Q: What does a calculation of effective masses (r2SCAN on HSE06+D3's structure, without spin-orbit coupling) give for Sc2TeSe2 [Immm]?
A: The electron effective mass in the lightest direction is 0.41 m_e, the m*e along the heaviest axis is 0.57 m_e, the conduction-band density of states effective mass is 1.30 m_e, the splitting between the lowest and next conduction bands at the conduction band minimum is 0.46 eV, the closest approach in energy of the next band to the lowest conduction band in the vicinity of the CBM is 0.16 eV and the energy separation between the CBM and the opposite-spin conduction band edge is 0.00 eV.